We ran r²SCAN+rVV10 on K$_{4}$Li$_{3}$Be$_{3}$(BF$_{4}$)F$_{12}$ (#9) and found that its calculated band gap is 7.59 eV.

We ran HSE06 hybrid DFT on MgBe2As2 (P-3m1) and found that its calculated band gap is 0.96 eV.

We ran r²SCANh on Tl$_{2}$CuIn$_{3}$Se$_{6}$ (#160) and found that its calculated band gap is 0.61 eV.

We ran DFT-LDA on BeZnSeTe (P3m1) (+0.75% biaxial strain in the (0001) plane) and found that its calculated band gap is 1.30 eV.